First-principles data

Task: estimate the r2SCAN+rVV10 result for the potassium lithium titanium arsenide K2LiTiAs2 in Ibam, orthorhombic (T = 300 K).
Answer: intragranular κ_lat along the a axis (grain size 100 nm) 2.7 W m-1 K-1, b-axis κph within one 100 nm crystallite 1.3 W m-1 K-1 and c-axis lattice thermal conductivity of a single 100 nm grain 3.9 W m-1 K-1

Task: estimate the r2SCAN+rVV10 result for tellurium dioxide in C2/c, monoclinic (T = 300 K).
Answer: intragranular κ_lat along the a axis (grain size 100 nm) 3.8 W m-1 K-1, b-axis κph within one 100 nm crystallite 1.9 W m-1 K-1 and c-axis lattice thermal conductivity of a single 100 nm grain 7.5 W m-1 K-1

Q: What does r2SCAN+rVV10 give for SrYAgTe2Se in Cmcm, orthorhombic (T = 300 K)?
A: The intragranular κ_lat along the a axis (grain size 100 nm) is 1.5 W m-1 K-1, the b-axis κph within one 100 nm crystallite is 0.76 W m-1 K-1 and the c-axis lattice thermal conductivity of a single 100 nm grain is 1.1 W m-1 K-1.

Q: What does r2SCAN give for AlSnSbO6 in P-31c, trigonal (T = 300 K)?
A: The intragranular κ_lat along the a axis (grain size 100 nm) is 12 W m-1 K-1, the b-axis κph within one 100 nm crystallite is 12 W m-1 K-1 and the c-axis lattice thermal conductivity of a single 100 nm grain is 14 W m-1 K-1.

Q: What does r2SCAN give for Ba2Mg2B2TeO10 in Cmce, orthorhombic (T = 300 K)?
A: The intragranular κ_lat along the a axis (grain size 100 nm) is 3.5 W m-1 K-1, the b-axis κph within one 100 nm crystallite is 2.4 W m-1 K-1 and the c-axis lattice thermal conductivity of a single 100 nm grain is 2.0 W m-1 K-1.

Q: What does r2SCAN give for strontium sulfite in P2_1/m, monoclinic (T = 300 K)?
A: The intragranular κ_lat along the a axis (grain size 100 nm) is 2.5 W m-1 K-1, the b-axis κph within one 100 nm crystallite is 2.1 W m-1 K-1 and the c-axis lattice thermal conductivity of a single 100 nm grain is 1.7 W m-1 K-1.

Task: estimate the r2SCAN result for KHoBeF6 in P21/m (at 300 K).
Answer: intragranular κ_lat along the a axis (grain size 100 nm) 1.1 W m-1 K-1, b-axis κph within one 100 nm crystallite 1.5 W m-1 K-1 and c-axis lattice thermal conductivity of a single 100 nm grain 0.89 W m-1 K-1

Q: What does r2SCAN give for Ba3ZnSb2O9 in P-3m1, trigonal (T = 300 K)?
A: The intragranular κ_lat along the a axis (grain size 100 nm) is 3.0 W m-1 K-1, the b-axis κph within one 100 nm crystallite is 3.0 W m-1 K-1 and the c-axis lattice thermal conductivity of a single 100 nm grain is 2.5 W m-1 K-1.

Task: estimate the r2SCAN+rVV10 result for BaAu2SnS4 in C2221 (at 300 K).
Answer: intragranular κ_lat along the a axis (grain size 100 nm) 1.4 W m-1 K-1, b-axis κph within one 100 nm crystallite 0.56 W m-1 K-1 and c-axis lattice thermal conductivity of a single 100 nm grain 0.67 W m-1 K-1

Task: estimate the r2SCAN result for Li4Ca2MgSi2N6 in C2/m, monoclinic (T = 300 K).
Answer: intragranular κ_lat along the a axis (grain size 100 nm) 5.4 W m-1 K-1, b-axis κph within one 100 nm crystallite 5.0 W m-1 K-1 and c-axis lattice thermal conductivity of a single 100 nm grain 5.8 W m-1 K-1

Q: What does r2SCAN give for NbO(AsO4) in P4/n, tetragonal (T = 300 K)?
A: The intragranular κ_lat along the a axis (grain size 100 nm) is 7.1 W m-1 K-1, the b-axis κph within one 100 nm crystallite is 7.1 W m-1 K-1 and the c-axis lattice thermal conductivity of a single 100 nm grain is 4.0 W m-1 K-1.

Q: What does r2SCAN give for the calcium magnesium boride CaMgB14 in Imma, orthorhombic (T = 600 K)?
A: The intragranular κ_lat along the a axis (grain size 100 nm) is 9.4 W m-1 K-1, the b-axis κph within one 100 nm crystallite is 7.1 W m-1 K-1 and the c-axis lattice thermal conductivity of a single 100 nm grain is 9.0 W m-1 K-1.